compound	space group	system	functional	highest power factor normalised by the relaxation time at room temperature [×10¹⁰ W/(m K² s)]	highest power factor normalised by the relaxation time at 600 K [×10¹⁰ W/(m K² s)]	highest power factor normalised by the relaxation time at 900 K [×10¹⁰ W/(m K² s)]
SrZnSi	P6_3/mmc	electrons	HSE06 with spin–orbit coupling	3.9	13	22
La2MgPdO6	P2_1/c	electrons	HSE06 with spin–orbit coupling	14	30	37